Sc3Ni2Al in P4/mmm was studied in PBEsol, where its cell volume V (Z = 1) equals 99.13 Å³ and its volume per atom equals 16.52 Å³.
trigonal Ti2TaWCo8 in P3m1 was studied in PBE, where its cell volume V (Z = 1) equals 148.2 Å³.
Within WC, Zr2AgSi in P4/mmm is found to have a volume of the unit cell of 72.07 Å³, a number of formula units Z of 1 and a volume per atom of 18.02 Å³.
Within r²SCAN, orthorhombic Ag2Se in Cmcm is found to have a cell volume V of 274.6 Å³ and a number of formula units Z of 4.
Within r²SCAN, hexagonal LiSrBrCl2 in P63/mmc is found to have a unit-cell volume (Z = 2) of 276.6 Å³.
hexagonal La2AuZnSi2 in P-6m2 was studied in LDA, where its volume of the conventional unit cell equals 130.9 Å³ and its number of formula units Z equals 1.
cubic MgYPt4 in F-43m was studied in PBEsol, where its volume of the unit cell equals 422.5 Å³ and its number of formula units Z equals 4.
Within PBE, orthorhombic MnCu4Al5 in Imma is found to have a unit cell volume of 538.4 Å³ and a number of atoms in the cell of 40.
orthorhombic LiMg14Hf in Amm2 was studied in PBEsol, where its volume of the unit cell equals 705.9 Å³ and its number of atoms in the cell equals 32.
rhombohedral Ag5In in R32 was studied in r2SCAN+SOC, where its unit cell volume (hexagonal axes, Z = 3) equals 322.5 Å³.
Within r²SCAN, trigonal TiMn2O6 in P-31m (remark: not the ground state) is found to have a unit cell volume of 85.15 Å³, a number of formula units Z of 1 and a volume per atom of 9.461 Å³.
Within PBEsol, rhombohedral BaSrTi2O6 in R3m is found to have a cell volume V (hexagonal axes, 30 atoms) of 367.5 Å³.
Within PBEsol, Sr2TiN2Br2 in I4/mmm is found to have a volume of the conventional unit cell of 273.8 Å³ and a number of formula units Z of 2.
Within r2SCAN+rVV10, orthorhombic ZnAlON in Pmc21 is found to have a unit cell volume (8 atoms) of 87.60 Å³.
tetragonal MgCr2O4 in I41/amd was studied in PET-OMat-S+D3(BJ) (machine-learned potential) (remark: doubtful), where its unit-cell volume equals 300.0 Å³ and its number of atoms in the cell equals 28.
tetragonal Y3BiO6 in I41/acd was studied in r2SCAN+rVV10, where its unit cell volume equals 2389 Å³ and its number of formula units Z equals 16.
monoclinic ZnMnTe2 in Cm was studied in PBEsol, where its conventional cell volume equals 228.7 Å³ and its number of atoms in the cell equals 8.
Within r²SCAN, ThS in Fm-3m is found to have a unit cell volume (Z = 4) of 187.4 Å³.
Within PBEsol, tetragonal Pd4SiP in I41/amd is found to have a unit cell volume (24 atoms) of 361.3 Å³.
cubic Cs2NaRhCl6 in Fm-3m was studied in r²SCAN, where its unit cell volume (Z = 4) equals 1095 Å³.
monoclinic C2H6Zn in P21/c was studied in PBEsol+D3(BJ), where its conventional cell volume (Z = 2) equals 154.8 Å³.
monoclinic Zn3CdSn2O8 in Pm was studied in PBEsol, where its cell volume equals 168.0 Å³ and its number of formula units Z equals 1.
orthorhombic Mn5AlB6 in Pmmm was studied in r²SCAN, where its cell volume (24 atoms) equals 210.0 Å³.
BaSe2 in C2/c was studied in PBE, where its unit cell volume (12 atoms) equals 407.4 Å³ and its volume per atom equals 33.95 Å³.
ZrTi3C2S2 in P3m1 was studied in PBEsol, where its volume of the conventional unit cell equals 102.6 Å³ and its number of formula units Z equals 1.
Within PBEsol, monoclinic KAgCdS2 in P2/c is found to have a unit cell volume (Z = 2) of 255.1 Å³.
Within r²SCAN, monoclinic Li2GeSiO5 in Cm is found to have a cell volume (Z = 2) of 250.6 Å³ and a volume per atom of 13.92 Å³.
Within r²SCAN, rhombohedral ScHfPt6 in R-3m is found to have a cell volume V (hexagonal axes) of 766.6 Å³ and a number of atoms in the cell of 48.
tetragonal Pt4NiPd3Au4Ga4 in I4mm was studied in r²SCAN, where its unit cell volume (Z = 2) equals 482.9 Å³ and its volume per atom equals 15.09 Å³.
Within r²SCAN, orthorhombic Ba3Ga3Si in Imm2 is found to have a cell volume of 447.3 Å³, a number of atoms in the cell of 14 and a volume per atom of 31.95 Å³.
monoclinic AgHfVO5 in C2/c was studied in r²SCAN, where its conventional cell volume equals 456.0 Å³, its number of atoms in the cell equals 32 and its volume per atom equals 14.25 Å³.
Within LAK, rhombohedral GaAlAsSb in R3m is found to have a volume of the conventional unit cell (hexagonal axes) of 328.2 Å³, a number of formula units Z of 3 and a volume per atom of 27.35 Å³.